* GeSb<sub>2</sub>S<sub>4</sub> (#160), (0001) in-plane biaxial strain of +0.8%: rev-vdW-DF2 unit-cell parameter a 3.893 angstrom, length of lattice vector c 37.40 angstrom, density 4.509 g/cm3, mean nearest-neighbor separation 2.668 angstrom, smallest first-neighbour distance of sulfur 2.536 angstrom, distance from S to its farthest first-shell neighbor 2.922 angstrom
* Hf2VS6 (R-3), at 2 GPa: r2SCAN+D3(BJ) unit-cell parameter a 6.040 angstrom, length of lattice vector c 16.72 angstrom, density 5.659 g/cm3, mean nearest-neighbor separation 2.422 angstrom
* ZnSe: vdW-DF2 unit-cell parameter a 5.895 angstrom [experimental value: a = 5.668 Å (cubic, 300 K)]
* RbLiMoO4 (P31c), +0.5% biaxial strain in the (0001) plane: HSE06 unit-cell parameter a 5.608 angstrom, length of lattice vector c 9.559 angstrom, density 3.220 g/cm3, mean nearest-neighbor separation 1.951 angstrom, smallest first-neighbour distance of lithium 1.931 angstrom, distance from Li to its farthest first-shell neighbor 1.952 angstrom
* Si (#12): r²SCAN unit-cell parameter a 13.84 angstrom, lattice parameter b 3.851 angstrom, length of lattice vector c 6.335 angstrom, lattice angle β of the conventional cell 96.78 °
* CsAgBr<sub>2</sub>Cl (#139): r²SCAN unit-cell parameter a 7.628 angstrom, length of lattice vector c 10.69 angstrom, density 4.654 g/cm3, mean nearest-neighbor separation 2.777 angstrom
* NaBrF<sub>2</sub> (#166), external pressure of 15 GPa: HSE06 unit-cell parameter a 3.340 angstrom, length of lattice vector c 17.41 angstrom, density 4.174 g/cm3, mean nearest-neighbor separation 1.986 angstrom, smallest first-neighbour distance of fluorine 1.929 angstrom, distance from F to its farthest first-shell neighbor 1.929 angstrom
* chalcopyrite MnGeP<sub>2</sub>: BEEF-vdW unit-cell parameter a 5.605 angstrom, length of lattice vector c 10.681 angstrom
* monoclinic LaNbO<sub>4</sub>, ruthenium substitutional on niobium, with 12.5% ruthenium: r²SCAN unit-cell parameter a 7.322 angstrom, lattice parameter b 11.54 angstrom, length of lattice vector c 5.192 angstrom, average bond length at the dopant site (4 nearest neighbors) 1.856 angstrom, volumetric strain based on volume per atom -0.765 %
* CdClI (P21/m), +2.4% uniaxial strain along [001]: HSE06+D3 unit-cell parameter a 6.822 angstrom, lattice parameter b 4.082 angstrom, length of lattice vector c 7.121 angstrom, density 4.629 g/cm3, mean nearest-neighbor separation 2.779 angstrom, smallest first-neighbour distance of cadmium 2.687 angstrom
* CoNiZnO<sub>4</sub> (#74), external pressure of 2.5 GPa: PBEsol unit-cell parameter a 5.641 angstrom, lattice parameter b 5.670 angstrom, length of lattice vector c 8.227 angstrom, density 6.234 g/cm3, mean nearest-neighbor separation 1.893 angstrom, smallest first-neighbour distance of nickel 1.908 angstrom
* scheelite-type PbWO<sub>4</sub>, initial space group I41/a: r²SCAN unit-cell parameter a 5.481 angstrom, length of lattice vector c 12.03 angstrom, density 8.363 g/cm3, mean nearest-neighbor separation 1.925 angstrom, smallest separation between any tungsten atom and another atom 1.787 angstrom [experimental value: a = 5.46, c = 12.05 Å (stolzite), density 8.24 g/cm³]
* ZrVLi (#129), external pressure of 2.5 GPa: r²SCAN unit-cell parameter a 3.060 angstrom, length of lattice vector c 11.49 angstrom, density 4.603 g/cm3, mean nearest-neighbor separation 2.722 angstrom, mean distance between the lithium site and the 12 closest atoms 3.029 angstrom
* AgSbS (#62), oxygen substitutional on sulfur, 1 in every 8 substituted: r²SCAN unit-cell parameter a 12.33 angstrom, lattice parameter b 4.202 angstrom, length of lattice vector c 6.095 angstrom, average bond length at the dopant site (4 nearest neighbors) 2.265 angstrom, volumetric strain based on volume per atom -3.089 %
* Ru5Co2 (C2/m), spins parallel: PBEsol unit-cell parameter a 4.563 angstrom, lattice parameter b 2.634 angstrom, length of lattice vector c 14.83 angstrom, density 11.67 g/cm3, mean nearest-neighbor separation 2.558 angstrom
* Zr<sub>2</sub>Ti<sub>2</sub>CN<sub>3</sub> (#160): r²SCAN unit-cell parameter a 3.152 angstrom, length of lattice vector c 30.77 angstrom, density 6.251 g/cm3, mean nearest-neighbor separation 2.199 angstrom, smallest first-neighbour distance of zirconium 2.254 angstrom, distance from Zr to its farthest first-shell neighbor 2.296 angstrom